Simulation summary

Ge2 Ni1 Pt1 in Pmn2_1 by r2SCAN → unscreened free-electron (Drude) plasma energy 4.48 eV, lowest principal unscreened plasma frequency 4.18 eV, lowest plasmon energy ħω_pl 18.59 eV, fraction of incident sunlight absorbed by an opaque specimen 45 %, visible light transmission (VLT) through a 10 nm film 21 %, hyperbolic spectral bandwidth Δ(ħω) 0.00 eV
Er1 Rb1 Te3 Zn1 in Cmcm by r2SCAN+rVV10 → elastic modulus c44 4.8 GPa, elastic modulus c55 20.2 GPa, elastic modulus c66 17.2 GPa
(101)-oriented Ge1 N6 Sr7 surface in Pbcn, Sr termination above Sr and SrN, from the bulk band edges by HSE06 → E_vac − E_CBM 0.40 eV
Ag1 Ni1 Sb2 in P-3m1 by r2SCAN → Re(ε) at 633 nm -8.9, imaginary relative permittivity (2nk) at 633 nm 24
YPd6Au6 in Immm by r2SCAN → volume per atom 17.6 Å³/atom
Ir1 N2 Sn1 Sr5 in P4/mmm, 119Sn Mössbauer spectrum by r2SCAN+rVV10 → chemical isomer shift of tin relative to SnO2 or CaSnO3 1.75 mm/s, quadrupole splitting (QS) at the Sn site -0.33 mm/s, zz component of the Sn electric-field-gradient tensor in its principal axis system 3.98 ×10²¹ V/m², EFG asymmetry parameter η at the Sn site 0.00
Ce2 Cu1 Tc3 in C2/m by r2SCAN → mean atoms-in-molecules (AIM) basin volume for Ce 18.9 Å3, mean atoms-in-molecules (AIM) basin volume for Tc 18.3 Å3, mean atoms-in-molecules (AIM) basin volume for Cu 14.7 Å3
Ge1 Mn1 Nb1 Ru1 in F-43m by r2SCAN → reflectivity at 450 nm 54 %, reflectivity at 550 nm 62 %, reflectivity at 633 nm 59 %, reflectivity at 650 nm 59 %
Rh3CuGa2 in P-3m1 by r2SCAN → interband contribution to ε2 at 0.5 eV 26, interband contribution to ε2 at 0.75 eV 21, interband contribution to ε2 at 1 eV 25, interband contribution to ε2 at 1.25 eV 19, interband contribution to ε2 at 1.5 eV 19, interband contribution to ε2 at 2 eV 17
Al1 Ba2 Mg1 Pd2 in Ibam by r2SCAN+rVV10 → volume per atom 27.6 Å³/atom
HgCr2Se3S in Imm2 by r2SCAN → T_Curie 182 K, TMF 309 K, Weiss temperature θW 309 K, magnon bandwidth 88 meV, spin-wave stiffness coefficient 95 meV Å², exchange stiffness A 1.5 pJ/m
RhBi2 in Pnnm by r2SCAN+rVV10 → dNN(Rh–Bi) 2.72 angstrom